According to DFT-r2SCAN, WMo (space group Fd-3m) has a plasma frequency of 7.51 eV, a rms Fermi velocity of 9.00 ×10⁵ m/s and a resistivity times mean free path of 8.47 ×10⁻¹⁶ Ω m².